Calculated properties

We ran r2SCAN+rVV10 on K2UO2Br4 [C2/m, No. 12] and found that its unit-cell volume is 504.7 Å³ and its number of formula units Z is 2.

We ran DFT (LDA) on the indium gallium oxide InGaO2 [R3m, No. 160] and found that its cell volume V (hexagonal axes) is 170.2 Å³ and its number of formula units Z is 3.

When the francium potassium palladium fluoride Fr2KPdF6 [I4/mmm, No. 139] is calculated with DFT (r2SCAN), the conventional cell volume is 393.8 Å³, the number of atoms in the cell is 20 and the volume per atom is 19.69 Å³.

When B27 FeB is calculated with DFT (PBE), the volume of the conventional unit cell (8 atoms) is 64.25 Å³.

When L12 MgAg3 [Pm-3m, No. 221] is calculated with r2SCAN+rVV10, the cell volume (4 atoms) is 68.90 Å³.

We ran PBEsol+SOC on Mo2AsB [P-6m2] and found that its unit cell volume (4 atoms) is 53.02 Å³.

When the copper germanide Cu3Ge [Fm-3m, No. 225] is calculated with DFT (r2SCAN), the cell volume is 199.2 Å³ and the number of formula units Z is 4.

When the beryllium telluride BeTe [P4_2/mnm, No. 136] is calculated with DFT (r2SCAN), the conventional cell volume is 190.1 Å³ and the number of formula units Z is 4.

We ran DFT (r2SCAN) on Rb2Ag(CN)2 [P-1] and found that its cell volume V (Z = 2) is 366.5 Å³ and its volume per atom is 26.18 Å³.

We ran DFT (PBE) on SiAl2 [P-3m1, No. 164] and found that its unit cell volume is 47.04 Å³ and its number of formula units Z is 1.

We ran HSEsol on TaIr7 intermetallic [Fm-3m, No. 225] and found that its unit cell volume (Z = 4) is 450.5 Å³.

When GeNb3C3Sn [R3m, No. 160] is calculated with PET-OMAD-S (machine-learned potential), the cell volume (hexagonal axes) is 386.5 Å³ and the number of atoms in the cell is 24.